Calculated properties

[r2SCAN+rVV10] RuGd7I12 [R-3, No. 148], 99Ru Mössbauer spectrum: δ_IS (Ru, rel. to Ru metal) = 0.59 mm/s, Ru quadrupole coupling constant = -0.99 mm/s, electric field gradient V_zz at Ru = -12.8 ×10²¹ V/m², EFG asymmetry parameter η at the Ru site = 0.01
[r2SCAN+rVV10] RuSe2Br6 [C2/m, No. 12], 99Ru Mössbauer spectrum: δ_IS (Ru, rel. to Ru metal) = -0.68 mm/s, Ru quadrupole coupling constant = -0.77 mm/s, electric field gradient V_zz at Ru = -9.97 ×10²¹ V/m², EFG asymmetry parameter η at the Ru site = 0.05
[r2SCAN+rVV10] ZnRuN5H13O2Cl4 [Cmc2_1, No. 36], 99Ru Mössbauer spectrum: δ_IS (Ru, rel. to Ru metal) = -0.14 mm/s, Ru quadrupole coupling constant = 0.52 mm/s, electric field gradient V_zz at Ru = 6.75 ×10²¹ V/m², EFG asymmetry parameter η at the Ru site = 0.06